| formula | symmetry | case | observed | functional | remark | result |
|---|---|---|---|---|---|---|
| Cr3FeMn2O8 | R-3m, rhombohedral | - | - | r²SCAN+U | - | root-mean-square displacement of Mn along one axis at 298 K 0.073 Å; root-mean-square displacement of Fe along one axis at 298 K 0.068 Å; root-mean-square displacement of Cr along one axis at 298 K 0.060 Å; root-mean-square displacement of O along one axis at 298 K 0.071 Å |
| B2CeCs2O6 | R-3m, rhombohedral | - | - | r²SCAN | - | unsigned quadrupole coupling constant (QCC) of O 3.63 MHz; position of the highest-frequency peak in the oxygen NQR spectrum 1.01 MHz |
| TlCuPuSe2S | P21/m | - | - | r²SCAN+rVV10 | - | N_3p(E_F) of S in states/(eV·S atom) 0.019 |
| RbTl2Ni2F7 | I4/mmm | - | - | r²SCAN+U shifted to the HSE06 gap | - | refractive index at 589 nm (E ⊥ c) 1.80; real part of the refractive index for E ∥ c at 589 nm 1.79 |
| Ta4OsC3 | P63/mmc | - | - | r²SCAN | - | atomic volume 12.5 Å³ per atom |
| C12H12CrO6 | R3, rhombohedral | - | - | r²SCAN+rVV10 | - | single-crystal elastic constant C15 -2.1 GPa |
| CNY4 | Imma, orthorhombic | - | - | r²SCAN | - | rms Fermi velocity 3.11 10⁵ m/s; plasma frequency along the a axis 2.54 eV; plasma frequency along the b axis 2.64 eV; ω_p,c 2.57 eV |
| SrLaN2 | C2/m | - | - | r²SCAN | - | product of resistivity and electron mean free path along the least favourable axis 148 ×10⁻¹⁶ Ω m²; current spin polarization 100 % |
| single-layer phosphorene/Os (10-10) interface | - | - | - | r²SCAN+rVV10 | the sheet didn't stay whole | unrelaxed work of separation W_sep 5.127 J/m^2; interlayer distance 1.766 Å; contact work function 5.207 eV; vacuum level shift on adding the 2D layer -0.461 eV |
| CoLa3Sn | P-1, triclinic | - | - | r²SCAN | - | single-crystal elastic constant C11 73.4 GPa; single-crystal elastic constant C12 28.1 GPa; single-crystal elastic constant C13 33.2 GPa; single-crystal elastic constant C22 80.8 GPa; single-crystal elastic constant C23 32.5 GPa; single-crystal elastic constant C33 65.5 GPa |
| ordered ZnSiAs1.5P0.5 | C2, monoclinic | O_As, site 2a at 0 0.27 0 | - | HSE06 | - | (+/-) CTL above the VBM 1.25 eV; (+/-) CTL below the CBM 0.54 eV |
| NpO12Pa3Rb4 | Im-3m, cubic | - | - | r²SCAN shifted to the HSE06 gap | - | direct absorption onset at α = 10 μm⁻¹ 5.28 eV; linear absorption coefficient (direct transitions, 589 nm) 0.00 per μm; maximum theoretical PV efficiency for a 0.5-micrometer-thick absorber (direct absorption only) 0.0 % |
| AuInPdZr | F-43m, cubic | - | - | r²SCAN | - | atomic volume 18.6 Å³ per atom |
| melt-quenched amorphous HfAlZrOx (Hf:Al:Zr = 51:36:13) | - | - | - | r²SCAN | a learned potential made the glass | DC dielectric constant 16.450 |
| IrScZn2 | I4/mmm, tetragonal | - | - | r²SCAN | - | imaginary part of the interband dielectric function at 3 eV 22; imaginary part of the interband dielectric function at 5 eV 7.2 |
| KPt2S3 | R-3m, rhombohedral | p-type transport | - | r²SCAN with spin–orbit coupling | The undoped crystal's own electrons and holes change the coefficient by 10 μV/K or more up to 10¹⁸ per cm³ at 900 K, and the second set's often at heavier doping and lower temperature too. Those values hang on the gap, and on giving electrons and holes the same relaxation time. r2SCAN usually makes a gap too narrow. HSE06 gives these bands a gap of 2.03 eV | peak thermoelectric power factor per relaxation time at 300 K 15 ×10¹⁰ W/(m K² s); peak thermoelectric power factor per relaxation time at 600 K 17 ×10¹⁰ W/(m K² s); peak thermoelectric power factor per relaxation time at 900 K 19 ×10¹⁰ W/(m K² s) |
| chalcopyrite As2CdSi | I-42d, tetragonal | - | band gap 1.55 eV (chalcopyrite, 298 K, direct), density 5.12 g/cm³ (chalcopyrite, 298 K, X-ray) | HSE06+D3 | - | computed minimum direct band gap 1.69 eV; volumetric mass density 5.24 g/cm^3; formation energy ΔE_cp relative to the most competing phases -45 meV atom⁻¹ |
| As3B3GaP | P3m1, trigonal | - | - | PBEsol | - | lowest zone-centre optic mode frequency (negative when imaginary) 65.42 cm^-1 |
| C2NbTa2 | R-3m, rhombohedral | on the lattice of NbV2C2 | - | r²SCAN | - | electronic DOS in a window of about ±0.2 eV centered on the Fermi energy 0.260 states/eV per atom; Drude plasma energy ħω_p averaged over directions 5.574 eV; free-carrier plasma energy in the ab plane 4.834 eV; Drude plasma energy ħω_p along the c axis 6.817 eV; direction-averaged ρλ 12.65 10⁻¹⁶ Ω m²; resistivity–mean free path product in the basal plane 15.53 10⁻¹⁶ Ω m² |
| NaC3H10P2O7N·H2O | P-1, triclinic | - | - | r²SCAN+rVV10 | - | K_0 32 GPa |
| amorphous Al89Si11 oxynitride with 42% N | - | - | - | r²SCAN+rVV10 | a learned potential made the glass | gravimetric density 3.087 g/cm^3; Young's modulus of elasticity 188.047 GPa; ⟨CN_cation⟩ 4.242; average bond length 1.829 Å; ΔE_f -2.344 eV atom⁻¹ |
| BO(010) surface | Pnnm, orthorhombic | - | - | r²SCAN+rVV10 | - | surface ionization energy 6.44 eV |
| Ag2Cr3S8Ta | P2221, orthorhombic | - | - | r²SCAN | - | μ_0M_s 0.38 T; DOS spin polarization at E_F 57 % |
| NbS | P-6m2, hexagonal | +1% biaxial strain in the (10-10) plane | - | rev-vdW-DF2 | without LO-TO splitting | top zone-centre optical mode 352 cm^-1 |